Computed values

## CsSbO2 in C2/c
r2SCAN results
lowest optical phonon at the zone centre (negative if imaginary): 48.65 cm⁻¹
mean linear thermal expansion coefficient at 300 K: 28.43 10⁻⁶/K
mean Grüneisen parameter at 300 K: 1.167
heat capacity at constant pressure at 300 K: 87.32 J/(mol K)
entropy at 298.15 K: 131.80 J/(mol K)

## CuHf3N4 in Pm-3m
PET-OMAD-S (machine-learned potential) results
lowest optical phonon at the zone centre (negative if imaginary): 82.47 cm⁻¹
mean linear thermal expansion coefficient at 300 K: 12.72 10⁻⁶/K
mean Grüneisen parameter at 300 K: 2.918
heat capacity at constant pressure at 300 K: 164.32 J/(mol K)
entropy at 298.15 K: 185.76 J/(mol K)

## GeHfO3 in R3m
PBEsol results
lowest optical phonon at the zone centre (negative if imaginary): 161.0 cm⁻¹
mean electronic relative permittivity: 4.927
mean linear thermal expansion coefficient at 300 K: 2.958 10⁻⁶/K
mean Grüneisen parameter at 300 K: 0.434
heat capacity at constant pressure at 300 K: 100.60 J/(mol K)
entropy at 298.15 K: 115.85 J/(mol K)

## Cu2HgSiSe4 in I-42m
r2SCAN results
lowest optical phonon at the zone centre (negative if imaginary): 35.16 cm⁻¹
mean linear thermal expansion coefficient at 300 K: 9.207 10⁻⁶/K
mean Grüneisen parameter at 300 K: 1.079
heat capacity at constant pressure at 300 K: 188.88 J/(mol K)
entropy at 298.15 K: 307.84 J/(mol K)

## YSc2Al3N6 in P3m1
PBEsol results
lowest optical phonon at the zone centre (negative if imaginary): 103.8 cm⁻¹
mean linear thermal expansion coefficient at 300 K: 9.089 10⁻⁶/K
mean Grüneisen parameter at 300 K: 1.963
heat capacity at constant pressure at 300 K: 227.4 J/(mol K)
entropy at 298.15 K: 191.3 J/(mol K)

## GaAl2Sb3 in Imm2
PBEsol results
lowest optical phonon at the zone centre (negative if imaginary): 56.05 cm⁻¹
mean linear thermal expansion coefficient at 300 K: 4.733 10⁻⁶/K
mean Grüneisen parameter at 300 K: 0.573
heat capacity at constant pressure at 300 K: 139.02 J/(mol K)
entropy at 298.15 K: 211.02 J/(mol K)

## MgAs2O6 in P-31m
PBEsol results
lowest optical phonon at the zone centre (negative if imaginary): 187.3 cm⁻¹
mean linear thermal expansion coefficient at 300 K: 8.453 10⁻⁶/K
thermal expansion coefficient across the c axis at 300 K: 5.607 10⁻⁶/K
thermal expansion coefficient along the c axis at 300 K: 14.14 10⁻⁶/K
mean Grüneisen parameter at 300 K: 1.175
heat capacity at constant pressure at 300 K: 156.15 J/(mol K)

## SnHf2SiO8 in Cmmm
PET-OMAD-S (machine-learned potential) results
lowest optical phonon at the zone centre (negative if imaginary): 74.67 cm⁻¹
mean linear thermal expansion coefficient at 300 K: 3.899 10⁻⁶/K
mean Grüneisen parameter at 300 K: 0.938
heat capacity at constant pressure at 300 K: 221.4 J/(mol K)
entropy at 298.15 K: 210.0 J/(mol K)